First-principles data

Compound  Space group  System  Functional  Remark  Result
ordered ScIn0.5Ga0.5  No. 51  -  r²SCAN  -  Vzz(In) -1.52 ×10²¹ V/m²; ηQ(In) 0.10; magnitude of CQ(In) 28.4 MHz; highest pure quadrupole resonance frequency of indium 4.74 MHz; Vzz(Ga) -1.52 ×10²¹ V/m²; ηQ(Ga) 0.64
KCa4(BO3)3  No. 40  -  r²SCAN  -  NLO coefficient d_powder 0.41 pm/V; largest second-harmonic generation d coefficient for all-parallel polarisations 0.66 pm/V; nonlinear optical Miller delta δM 0.052 pm/V
Rb2AgAs3Se6  No. 14  small hole polaron  r²SCAN+rVV10  -  trapping energy 0.11 eV; energy level above the valence band maximum 0.27 eV; lattice distortion energy 0.16 eV
MgSeO3·6H2O  No. 146  -  HSE06  -  calculated smallest direct gap 6.74 eV; calculated band gap with SOC 6.64 eV
ScCuZn2  No. 63  -  r²SCAN  -  11 component of the elastic stiffness tensor in Voigt notation 147 GPa; 12 component of the elastic stiffness tensor in Voigt notation 77.5 GPa; 13 component of the elastic stiffness tensor in Voigt notation 90.5 GPa; 22 component of the elastic stiffness tensor in Voigt notation 143 GPa; 23 component of the elastic stiffness tensor in Voigt notation 76.2 GPa; 33 component of the elastic stiffness tensor in Voigt notation 133 GPa
AlBN2  No. 160  -  PBEsol  doubtful  c-axis κ_lat at 300 K 34.24 W/m-K
ordered Mg0.75Cd0.25S  No. 215  -  r²SCAN  -  total magnetic moment per atom 0.0 Bohr magnetons per atom
V2WSi6  C222  -  r²SCAN  -  formation energy per atom -0.4 eV per atom
V6NiIr  No. 200  193Ir Mössbauer parameters  r²SCAN  -  Ir IS vs. Ir metal 2.61 mm/s; QS(Ir) 0.00 mm/s
BaTm2S4  No. 62  -  r²SCAN+rVV10  -  compression modulus 71 GPa
ordered Hf0.5Zr1.5Pt  No. 99  -  r²SCAN  -  formation energy per atom -0.8 eV per atom
AlS  No. 166  -  r²SCAN+rVV10  -  density ρ 2.247 g/cm³; avg. NN distance rNN 2.310 Å; cell parameter a 3.569 Å; mean distance between the aluminum site and the 4 closest atoms 2.378 Å